Formula, Symmetry, Theory, Result, measured
MgRhF6, P312, r2SCAN meta-GGA, maximum local spin magnetic moment μ_spin within a sphere 0.57 Bohr magnetons, -
KCrZrS4, Pm, r2SCAN meta-GGA, maximum local spin magnetic moment μ_spin within a sphere 2.77 Bohr magnetons, -
V2SrO4, No. 59, r2SCAN+U, maximum local spin magnetic moment μ_spin within a sphere 1.49 Bohr magnetons; average spin splitting in the highest 1 eV of occupied states 0.002 eV; average spin splitting in the lowest 1 eV of unoccupied states 0.002 eV; relative energy of the lowest-lying non-altermagnetic spin structure (lowest altermagnet taken as zero) 0.2 meV per magnetic atom, -
Mn, No. 229, r2SCAN meta-GGA, maximum local spin magnetic moment μ_spin within a sphere 3.84 Bohr magnetons, "Mn (α, I-43m): ordered moment = 1.99 μB (for Mn, site II, noncollinear antiferromagnetic state, Freeman-Watson form factor, neutron diffraction)"
NiYBaS3, No. 63, r2SCAN meta-GGA, maximum local spin magnetic moment μ_spin within a sphere 0.87 Bohr magnetons, -
RuCo2La, No. 166, r2SCAN meta-GGA, maximum local spin magnetic moment μ_spin within a sphere 1.57 Bohr magnetons, -
Nb3VSe8, R-3m, r2SCAN+rVV10, maximum local spin magnetic moment μ_spin within a sphere 1.73 Bohr magnetons, -
In2ZrSc, No. 47, r2SCAN meta-GGA, maximum local spin magnetic moment μ_spin within a sphere 0.44 Bohr magnetons, -
FeNiTeO6, No. 102, r2SCAN+U, maximum local spin magnetic moment μ_spin within a sphere 3.90 Bohr magnetons; relative energy of the lowest-lying non-altermagnetic spin structure (lowest altermagnet taken as zero) -13 meV per magnetic atom, -
MnBa5N5, No. 12, r2SCAN meta-GGA, maximum local spin magnetic moment μ_spin within a sphere 0.74 Bohr magnetons, -
Rb2UTe2Se, C2/m, r2SCAN+rVV10, maximum local spin magnetic moment μ_spin within a sphere 2.15 Bohr magnetons, -
PtVTi2, No. 131, r2SCAN meta-GGA, maximum local spin magnetic moment μ_spin within a sphere 0.76 Bohr magnetons, -